- TaAs$_{2}$(10-1) on top of BaMg$_{2}$Bi$_{2}$(0001): r²SCAN+rVV10 closest atomic contact across the interface 2.60 angstrom
- MoF$_{6}$ (molybdenum hexafluoride) (space group Im-3m), pressurized to 6 GPa: GW (G₀W₀@HSE06) computed minimum direct energy gap 8.719 eV
- AlZrTe (space group P4/nmm): r²SCAN, from the optical spectrum ħω_p (Drude) 4.26 eV
- KTaO$_{3}$/KTa$_{0.25}$Sb$_{0.75}$O$_{3}$ heterojunction on a (001) KTaO$_{3}$ substrate: a dielectric-dependent hybrid with spin–orbit coupling (remark: this method failed a lab check: barrier for electrons) conduction-band offset (KTa$_{0.25}$Sb$_{0.75}$O$_{3}$ minus KTaO$_{3}$) -1.026 eV
- Ca3ZnO (space group Pm-3m): r2SCAN meta-GGA atomic volume 22.2 Å³/atom
- ordered ZnSn$_{0.5}$Si$_{0.5}$P$_{2}$ (space group I-4), Vac$_{\mathrm{Si}}$ center, in the growth regime where the defect forms most readily: r²SCAN with HSE06 band edges (remark: further charges may be stable) formation energy E$_{f}$ of the defect with charge -4 for a Fermi level at the top of the valence band 9.44 eV
- Na2PdCl6 (space group R-3), sheet, 3 layers: HSE06+D3 cleaving energy 0.19 J/m²
- SrMg$_{2}$I$_{6}$, nanosheet: HSE06 hybrid DFT ionization energy 7.20 eV
- YPd$_{2}$F$_{8}$ (space group C2/m): HSE06 hybrid DFT computed band-gap energy 0.00 eV
- RhSbSe (space group P213): r2SCAN meta-GGA VBM shift per unit temperature at 300 K excluding lattice expansion 0.19 meV/K, ZPR_v at fixed lattice constants 28 meV, electron–phonon renormalisation of the valence band maximum at 300 K with fixed lattice parameters 67 meV
- ScBrCl$_{2}$ (space group P1): r²SCAN0 computed band-gap energy 5.58 eV
- MgSiAs$_{2}$ (magnesium silicon arsenide) (space group Pna2$_{1}$): LAK formation energy -0.37 eV atom⁻¹
- film of Sb$_{2}$Te$_{3}$(0001) on Ta$_{3}$N$_{5}$(001): r²SCAN+rVV10 with HSE06 band edges valence-band offset (Sb$_{2}$Te$_{3}$ minus Ta$_{3}$N$_{5}$) 0.284 eV, conduction-band offset (Sb$_{2}$Te$_{3}$ minus Ta$_{3}$N$_{5}$) -1.74 eV
- ordered Cd$_{0.5}$Zn$_{0.5}$Te (space group P-4m2): r²SCAN+rVV10 density 5.76 g cm⁻³, E$_{hull}$ (compound itself excluded from the hull) 12 meV/atom, atomisation energy per atom 2.52 eV atom⁻¹
- CaTeO$_{4}$ (calcium tellurate) (space group P2/c): DD-PBE0+SOC computed minimum direct energy gap 4.930 eV
- I4/mmm VNi3(101) on I-42d CuBSe2(103): r²SCAN+rVV10 (remark: this method failed a lab check: work of separation) work of interfacial separation 2.91 J/m²
- amorphous O-Al-Hf (25 at.% Al and 12.5 at.% Hf, balance O), Co$_{\mathrm{Hf}}$ center, mean value for the sites sampled: HSE06 hybrid DFT (remark: this method missed its lab check; a learned potential made the glass; only 2 of 6 sites gave a value) vertical trap level above the valence band edge for q = +1 → 0 2.55 eV, vertical charge transition level below the CBM, charge +1 to 0 3.08 eV
- Cs$_{4}$ZnO$_{3}$ (space group P2$_{1}$/c): r²SCAN+rVV10 second-order elastic constant C$_{46}$ 0.0 GPa
- Al$_{2}$TiBr$_{8}$ (space group C2/c): r²SCAN+U+rVV10 shifted to the HSE06 gap E$_{onset}$ (direct absorption, α = 1/μm) 4.28 eV, computed absorption onset energy minus bandgap 1.30 eV, E$_{onset}$ (direct absorption, α = 10/μm) 5.72 eV, absorption coefficient at 589 nm from direct transitions 0.00 per μm, limiting efficiency of a 0.5-micrometre-thick solar cell based on the direct absorption spectrum 0.2 %
- Ba2CuGaS4 (space group P21/m): r2SCAN meta-GGA size of the Ga NMR quadrupolar coupling C$_{Q}$ 0.490 MHz, position of the highest-frequency peak in the gallium NQR spectrum 0.267 MHz
- CuSO$_{4}$·H$_{2}$O (space group P-1): r2SCAN meta-GGA dω_max/dP 17.5 cm-1/GPa, Grüneisen parameter of the highest-frequency mode 0.22, K 42 GPa
- L12 TiAl3 (space group Pm-3m), Fe substituting for Al, 1 in 24: HISS density of states within about 0.4 eV of the Fermi energy 0.366 states/eV per atom, spin polarization near the Fermi level -1.48 %, maximum spin magnetic moment on a single atom 2.868 μB
- OsSn (space group P213), temperature: 300: HSE06 hybrid DFT lattice thermal conductivity along the c axis at 300 K (BTE, HSE06) 5.70 W/m-K
- BaSr$_{5}$S$_{2}$Se$_{4}$ (space group Cm): HSE06 hybrid DFT density 4.321 g cm⁻³, avg. NN distance r$_{NN}$ 3.093 angstrom, lattice parameter a 22.99 angstrom, b 4.421 angstrom, lattice parameter c 7.663 angstrom, β (conventional cell) 109.5 degrees